First-principles data

We ran DFT-r2SCAN on SrCaRh2Si2 (P4mm) and found that its incompressibility is 43 GPa. When a pair made of Cu at an interstitial site and a Hf dopant on a Si site in quartz (silica) (P3_221, trigonal) is calculated with DFT-r2SCAN, the complex binding energy (positive = bound) for Hf_Si⁰ + Cu_i²⁺ ⇌ (Hf_Si–Cu_i)²⁺ is 0.36 eV and the complex binding energy (positive = bound) for Hf_Si⁰ + Cu_i⁺ ⇌ (Hf_Si–Cu_i)⁺ is 0.29 eV. When CsNaHfBr6 (P-31c, trigonal) is calculated with r2SCAN+rVV10, the E_above_hull is 65 meV per atom, the cohesive energy Ec is 3.68 eV per atom, the density is 3.84 g/cm³ and the spin-orbit-corrected formation energy per atom is -1.738 eV per atom. We ran DFT-r2SCAN on a Lu dopant on a Hf site in cubic hafnium pyrovanadate (Pa-3, cubic) (1 in 4) (remark: doubtful) and found that its substitution energy E_sub is 2.89 eV. We ran DFT-r2SCAN on Ca2Pt3O8 (R-3m) and found that its EFG Vzz (Ca) is -3.02 ×10²¹ V/m², its Ca quadrupolar asymmetry parameter ηQ is 0.00, its magnitude of e²qQ/h at the Ca site is 2.98 MHz and its max. NQR freq. (Ca) is 0.639 MHz. When K3B6O10Br (R3m, rhombohedral) is calculated with DFT-r2SCAN (remark: signs depend on the cell's orientation), the d22 coefficient for second-harmonic generation is 1.11 pm/V, the d33 coefficient for second-harmonic generation is 0.48 pm/V and the d31 coefficient for second-harmonic generation is -0.02 pm/V. When LaAg7Zn5 (Imm2, orthorhombic) is calculated with DFT-r2SCAN, the D(EF) is 0.38 per eV per atom. When Mg2NiIrGe2 (Ibam, orthorhombic) is calculated with DFT-r2SCAN, the N(EF) with SOC is 0.43 per eV per atom. When Sc2Ni6Ga (C2/m, monoclinic) is calculated with DFT-r2SCAN, the formation enthalpy is -0.41 eV per atom. We ran r2SCAN+rVV10 on CsPbHgBr5 (C2/c, monoclinic) and found that its average Bader volume per Cs atom is 39.7 Å3, its average Bader volume per Pb atom is 25.7 Å3, its average Bader volume per Hg atom is 26.8 Å3 and its average Bader volume per Br atom is 42.0 Å3. We ran DFT-r2SCAN on Nb2InB (R-3m, rhombohedral) and found that its L* (CIELAB colour) is 76, its a* is 1, its yellowness (b*) is -1 and its C* (CIELAB color) is 2. We ran DFT-r2SCAN on La3PdAu2Hg2In (Amm2, orthorhombic) and found that its magnitude of e²qQ/h at the In site is 61.8 MHz and its max. NQR freq. (In) is 10.2 MHz.